DFT results

[r2SCAN] monoclinic Rh₂K₂SeS₃ [Cm, no. 8]: cell volume V = 334.8 Å³, number of formula units Z = 2
[r2SCAN] rhombohedral PuZn₃Rb₂F₁₂ [R3̄m, no. 166]: cell volume (hexagonal axes) = 799.7 Å³, number of formula units Z = 3
[HSE06] orthorhombic PtRh₅ [Cmmm, no. 65]: unit cell volume = 165.1 Å³, number of formula units Z = 2
[r2SCAN] orthorhombic NbTa₂Ti₂CoO₁₂ [Cmm2, no. 35]: conventional cell volume (36 atoms) = 402.8 Å³
[PBEsol] monoclinic In₂Ag₂SeTe₃ [C2, no. 5]: unit cell volume = 500.9 Å³, number of formula units Z = 2, volume per atom = 31.31 Å³
[r²SCAN+rVV10] rhombohedral Sn₂MgAs₂ [R3̄m, no. 166]: unit cell volume (hexagonal axes) = 355.8 Å³, number of atoms in the cell = 15
[MACE-MPA-0 (machine-learned potential)] monoclinic Ti₅HfC₂N₂ [C2, no. 5]: conventional cell volume = 241.5 Å³, number of atoms in the cell = 20, volume per atom = 12.08 Å³
[MACE-MPA-0 (machine-learned potential)] tetragonal ordered Ti₀.₂Zr₀.₈O₂ [I4/mmm, no. 139]: volume of the conventional unit cell (30 atoms) = 331.9 Å³
[r2SCAN] Sr4Ni3O10 [Pbca]: unit-cell volume = 831.6 Å³, number of atoms in the cell = 68
[LDA] orthorhombic Sn₂GeSiO₈ [Imm2, no. 44]: cell volume V = 240.9 Å³, number of formula units Z = 2, volume per atom = 10.04 Å³
[r²SCAN+rVV10] rhombohedral Hf₃S₅ [R3̄m, no. 166]: volume of the unit cell (hexagonal axes, Z = 24) = 3936 Å³
[r2SCAN] cubic TlHg₂Gd [Fm3̄m, no. 225]: cell volume = 399.5 Å³, number of formula units Z = 4, volume per atom = 24.97 Å³
[r2SCAN] monoclinic AuPd₂Sc₂ [C2/c, no. 15]: unit-cell volume = 359.0 Å³, number of atoms in the cell = 20
[r2SCAN] monoclinic CuPt₂Fe₂ [C2/m, no. 12]: unit cell volume (10 atoms) = 135.9 Å³
[PBEsol] beta-Mg₂P₂O₇ [C2/m, no. 12]: conventional cell volume = 234.9 Å³, number of atoms in the cell = 22, volume per atom = 10.68 Å³
[PBE+D3] orthorhombic CsScSe₂O₆ [Pnma, no. 62]: cell volume = 696.4 Å³, number of atoms in the cell = 40, volume per atom = 17.41 Å³
[r2SCAN] cubic Ag₇LaO₁₂ [Im3̄, no. 204]: unit-cell volume = 486.2 Å³, number of formula units Z = 2
[MACE-MPA-0 (machine-learned potential)] trigonal Ag₂NaRbTe₂ [P3̄m1, no. 164]: cell volume = 182.9 Å³, number of formula units Z = 1
[HSE06] gamma′-Fe4N [Pm-3m]: unit cell volume (5 atoms) = 56.40 Å³
[rev-vdW-DF2] monoclinic Sn₃Ta₂S₇Se₃ [Cm, no. 8]: unit-cell volume (30 atoms) = 711.7 Å³
[PET-MAD-S 1.6 (machine-learned potential)] monoclinic Na₃Fr₂I₅ [C2/m, no. 12]: conventional cell volume (Z = 2) = 893.5 Å³
[PBEsol] monoclinic MgAg₂GeSe₃Te [Cm, no. 8]: unit-cell volume (Z = 2) = 426.3 Å³, volume per atom = 26.64 Å³
[r2SCAN] tetragonal TcTi₁₁Pb₁₂O₃₅F [P4mm, no. 99]: conventional cell volume = 804.0 Å³, number of atoms in the cell = 60, volume per atom = 13.40 Å³
[PBEsol] orthorhombic AlGaInP₃ [C222, no. 21]: unit cell volume = 525.1 Å³, number of atoms in the cell = 24